Computed values

compound	space group	case	theory	remark	result
SrBr₂·H₂O	No. 62	hole-type charge carriers	HSE06 + spin-orbit coupling	-	thermopower at 300 K for a doping level of 1e+18 cm⁻³ 542 uV/K; thermopower at 300 K for a doping level of 1e+19 cm⁻³ 346 uV/K; thermopower at 300 K for a doping level of 1e+20 cm⁻³ 167 uV/K; thermopower at 300 K for a doping level of 1e+21 cm⁻³ 55 uV/K
Hf₅BN₃	No. 160	-	r2SCAN meta-GGA	-	formation energy from the elements -1.40 eV atom⁻¹
K₂PtS₂	No. 71	-	r2SCAN meta-GGA	without LO-TO splitting	highest-frequency Γ mode without LO–TO splitting 351 cm^-1
(H3O)AsF6	P-1	-	r²SCAN+rVV10	-	bulk elastic modulus 20 GPa
Rb₃NbTe₄	No. 217	-	r²SCAN+rVV10	-	formation energy from the elements -0.95 eV atom⁻¹
MgP2	P43212	-	r2SCAN meta-GGA	-	1D u_rms(Mg) at 0 K 0.060 angstrom; 1D u_rms(P) at 0 K 0.053 angstrom
a-Si₀.₆Sc₀.₄O₁.₈ in contact with Si₃Ge	-	-	r²SCAN with hybrid band edges	a learned potential made the glass; this method failed its lab check	conduction band offset (Si₀.₆Sc₀.₄O₁.₈ relative to Si₃Ge) 2.685 eV; valence band offset (hole barrier) 4.253 eV
Na₂Nb₄O₁₁	No. 9	-	r2SCAN meta-GGA	-	hole effective mass along the b axis 2.7 mₑ; hole effective mass along the a axis 2.9 mₑ; mh* (⊥ ab plane) 30 mₑ
Cu₈As	No. 139	-	r2SCAN meta-GGA	-	unscreened plasma energy of the conduction electrons 6.27 eV; lowest unscreened intraband plasma energy over electric-field directions 6.12 eV; lowest volume plasmon energy Ep 13.61 eV; plasmonic figure of merit −ε′/ε″ at 633 nm 1.0; solar absorptance of an opaque sample 26 %; luminous transmittance T_lum for a 10 nm thin film 31 %
InGaTeO₆	No. 163	mobile electrons	HSE06 + spin-orbit coupling	-	thermopower at 300 K for a doping level of 1e+18 cm⁻³ -321 uV/K; thermopower at 300 K for a doping level of 1e+19 cm⁻³ -142 uV/K; thermopower at 300 K for a doping level of 1e+20 cm⁻³ -37 uV/K
Sr₅Cu₂In	No. 140	-	r2SCAN meta-GGA	-	ε1 at 633 nm -6.8; imaginary part of the dielectric function at 633 nm 11
Pr₂Ni₂Cd	No. 127	-	r2SCAN meta-GGA	-	width of the hyperbolic region 0.00 eV; average interband ε₂ between 800 and 2500 nm 48
ZrO₂	-	H interstitial migration, monoclinic, q = +1	r2SCAN meta-GGA	this method missed its lab check	migration barrier in the (1 0 0) plane 0.48 eV
Cd4Se3S	Pmn21	Se on Cd's site, site 2a at 0 0.83 0.48	r²SCAN+rVV10 with HSE06 band edges	further charges may be stable	transition level ε(2+/+) measured from the VBM 0.20 eV; transition level ε(2+/+) measured down from the CBM 1.52 eV; transition level ε(+/0) measured from the VBM 0.54 eV; transition level ε(+/0) measured down from the CBM 1.19 eV; transition level ε(0/2-) measured from the VBM 1.59 eV; transition level ε(0/2-) measured down from the CBM 0.13 eV
LiF₃	No. 166	-	r2SCAN meta-GGA	-	electron effective mass 1.50 mₑ
BiAs₃S₆	No. 11	mobile electrons	r²SCAN + spin-orbit coupling	The undoped crystal's own electrons and holes change the coefficient by 10 μV/K or more up to 10¹⁸ per cm³ at 900 K, and the second set's often at heavier doping and lower temperature too. Those values hang on the gap, and on giving electrons and holes the same relaxation time. r2SCAN usually makes a gap too narrow. HSE06 gives these bands a gap of 1.26 eV	thermopower at 900 K for a doping level of 1e+18 cm⁻³ -403 uV/K; thermopower at 900 K for a doping level of 1e+19 cm⁻³ -416 uV/K; thermopower at 900 K for a doping level of 1e+20 cm⁻³ -227 uV/K; thermopower at 900 K for a doping level of 1e+21 cm⁻³ -81 uV/K
LaYPd₂As₂	No. 164	-	r2SCAN meta-GGA	-	spectral reflectance R(λ) at 450 nm 39 %; spectral reflectance R(λ) at 550 nm 49 %; spectral reflectance R(λ) at 633 nm 52 %; spectral reflectance R(λ) at 650 nm 53 %
C₆H₁₄N₈NiO₂	No. 14	-	r²SCAN+rVV10	-	Vzz(Ni) -9.49 ×10²¹ V/m²; EFG asymmetry (Ni) 0.98; unsigned quadrupole coupling constant (QCC) of Ni 37.2 MHz; highest ν_NQR(Ni) 21.4 MHz; Vzz(O) -20.9 ×10²¹ V/m²; EFG asymmetry (O) 0.71
SrHfO₃(010) grown on MgGeP₂(001)	-	-	r²SCAN+rVV10 with HSE06 band edges	-	hole barrier from SrHfO₃ into MgGeP₂ -2.55 eV; electron barrier from MgGeP₂ into SrHfO₃ 1.11 eV
Y6Zn2Bi	Immm	-	r2SCAN meta-GGA	-	yttrium 4d density of states at the Fermi energy per eV per yttrium atom 0.77; zinc 3d density of states at the Fermi energy per eV per zinc atom 0.016; bismuth 6s density of states at the Fermi energy per eV per bismuth atom 0.017; bismuth 6p density of states at the Fermi energy per eV per bismuth atom 0.11
CaRuZn	No. 74	-	PBEsol+DMFT	-	largest lasting magnetic moment of any d shell in the paramagnetic regime 0.142 μB; largest instantaneous d-shell moment m_inst 1.406 μB; quasiparticle mass enhancement factor m*/mb 1.158
AgMgGaSe3	Cm	Ag vacancy	r²SCAN+rVV10 with HSE06 band edges	further charges may be stable	transition level ε(0/-) measured from the VBM 0.21 eV; transition level ε(0/-) measured down from the CBM 1.08 eV
Ag₅Zn₂Al	No. 55	-	r2SCAN meta-GGA	-	Ag 4d orbital occupancy per atom 9.8; band center ε_4d − EF of occupied Ag states -5.38 eV; Zn 3d orbital occupancy per atom 10; band center ε_3d − EF of occupied Zn states -7.83 eV; Al 3p orbital occupancy per atom 3.0; band center ε_3p − EF of occupied Al states -3.64 eV
Ac₂Sc₂Ge₂C	No. 139	-	HSE06 hybrid DFT	-	theoretical energy gap including spin-orbit interaction 0.00 eV
C54 TiGe₂	No. 70	-	r2SCAN meta-GGA	-	Vzz(Ti) -1.93 ×10²¹ V/m²; EFG asymmetry (Ti) 0.40; unsigned quadrupole coupling constant (QCC) of Ti 11.5 MHz; highest ν_NQR(Ti) 2.43 MHz; Vzz(Ge) -10.5 ×10²¹ V/m²; EFG asymmetry (Ge) 0.44
ScCu₄Al	No. 216	-	r2SCAN meta-GGA	-	mean atomic volume 13.6 Å³ per atom
Tl₃(CO₃)F	No. 176	-	r2SCAN meta-GGA	-	nearest-neighbour bond length d(C–O) 1.29 angstrom; nearest-neighbour bond length d(Tl–O) 2.60 angstrom; nearest-neighbour bond length d(Tl–F) 2.73 angstrom
sinoite (Si₂N₂O)	-	O_{N}-Hᵢ associate	HSE06 hybrid DFT	O_N–H_i(+2) is lower with its parts further apart	binding energy (positive = bound) for p-type limit, EF = Ev -1.05 eV
(100)-oriented Rh₂Pt surface	No. 139	d_slab = 8.1 Å	HSE06 hybrid DFT	-	theoretical band-gap energy 0.00 eV
SrPtZn₄	No. 187	-	r2SCAN meta-GGA	-	bulk elastic modulus 81 GPa
Ba21Si2O5	Fd-3m	-	r2SCAN meta-GGA	-	number of interstitial electrons per formula unit 2.37
Cs3Eu2Cl9	P-3m1	-	r²SCAN+rVV10 shifted to the HSE06 gap	-	theoretical absorption onset energy minus bandgap 0.09 eV; direct optical absorption onset E_onset at 10 μm⁻¹ 2.79 eV; direct optical absorption coefficient α at λ = 589 nm 0.00 per μm; ideal solar cell efficiency η (thickness L = 0.5 μm, direct absorption) 14.2 %